Task: estimate the LDA result for the (100) surface of LaGa3 [C2/m] (10.9 Å film).
Answer: density of states within about 0.2 eV of the Fermi level 0.376 states/eV per atom

Q: What does optB88-vdW give for Ba2AlSi3 (barium aluminum silicide) [Imm2, #44] (lattice parameters set to Ca2AlSi3 values)?
A: The density of states within about 0.2 eV of the Fermi level is 0.447 states/eV per atom.

Q: What does r2SCAN give for the (001) facet of Sr-Mg-Pd-Sn compound SrMgPdSn2 [P4/nmm, #129] (terminated by half a plane of Sr, with Sn beneath)?
A: The work function is 3.17 eV.

Q: What does HSE06 give for KLi5Nb6O12 (potassium lithium niobium oxide) [P-3m1, #164]?
A: The calculated band gap is 2.38 eV.

Q: What does MACE-MPA-0 (machine-learned potential) give for LaAgZnGa2 [I-4m2]?
A: The volume is 20.9 Å³ per atom.

Task: estimate the r2SCAN+rVV10 with HSE06 band edges result for O incorporated on the S sublattice (O_{S}) in InSbS [C2/m, #12] (under the most favorable growth conditions for the defect).
Answer: formation energy with Fermi level in mid gap 0.78 eV

Task: estimate the r2SCAN+rVV10 result for C4H14Br4N2Sn [P2_1/c, #14].
Answer: shear modulus 5.2 GPa, Young's modulus 13.6 GPa, Poisson ratio 0.31, density 2.81 g/cm³, hydrostatic bulk modulus 11.6 GPa and universal anisotropy index 1.4

Q: What does r2SCAN give for the V-Fe-Rh compound VFe4Rh [F-43m, #216]?
A: The site moments (V) is -2.17 μB, the site moments (Fe) is 2.72 μB and the site moments (Rh) is 0.73 μB.

Task: estimate the r2SCAN result for AgCu2InS4 (silver copper indium sulfide) [I-42m, #121] (remark: metallic, and in good metals electrons carry most of the heat).
Answer: electronic thermal conductivity by Wiedemann Franz at 300 K 19 W/(m K), bulk over shear modulus 5.03, longitudinal sound speed 4.43 km/s, transverse sound speed 1.76 km/s, mean sound speed 1.99 km/s, Debye temperature 216 K and minimum lattice thermal conductivity 0.59 W/(m K)

Q: What does r2SCAN give for PdPtGe2 [Pmn21]?
A: The field gradient Vzz (Pd) is 2.42 ×10²¹ V/m², the field gradient's asymmetry (Pd) is 0.71, the quadrupole coupling size (Pd) is 38.7 MHz and the highest NQR line (Pd) is 10.7 MHz.

Q: What does r2SCAN+U give for nickel hexafluorosilicate [R-3, #148]?
A: The shear modulus is 46.2 GPa, the Young's modulus is 103 GPa, the Poisson ratio is 0.11, the density is 3.86 g/cm³, the hydrostatic bulk modulus is 39.5 GPa and the universal anisotropy index is 2.7.

Q: What does r2SCAN give for K3Ba2RuO6 (potassium barium ruthenium oxide) [C2/m, #12]?
A: The electrons per atom (filled shells, K 3p) is 5.9, the band centre from the valence band top (filled shells, K 3p) is -13.57 eV, the electrons per atom (filled shells, Ba 5p) is 5.8, the band centre from the valence band top (filled shells, Ba 5p) is -11.47 eV, the electrons per atom (filled shells, Ru 4d) is 5.6 and the band centre from the valence band top (filled shells, Ru 4d) is -3.75 eV.